Computed values

1. triclinic Ca$_2$ZrTiSi$_2$O$_{10}$ (P$\bar{1}$), Si monovacancy (V$_{Si}$), in the growth that favours it most: r2SCAN with HSE06 band edges (remark: further charges may be stable) E$_{form}$ (E$_F$ at midgap) 4.78 eV